First-principles data

A tellurium-for-bismuth substitution in SrZnBiF (space group P4/nmm, #129) (1/8 substitution) was studied in hybrid DFT (HSE06), where its computed maximum gap around the Fermi energy equals 0.270 eV and its computed occupied-unoccupied gap equals 0.000 eV.

VCr3Al2 (space group P4mm, #99) was studied in DFT (r2SCAN), where its calculated density equals 5.29 g cm⁻³, its ΔE vs. competing phases equals 20 meV/atom, its cohesive energy (E_coh) equals 3.89 eV per atom and its DOS at the Fermi level equals 0.46 per eV per atom.

Within DFT (r2SCAN), LiHgInF6 (space group P4_2nm, #102) is found to have an E_f of -2.47 eV per atom.

the TaWB(101) surface (space group P4/mbm, #127) was studied in DFT (r2SCAN), where its vacuum work function equals 3.94 eV.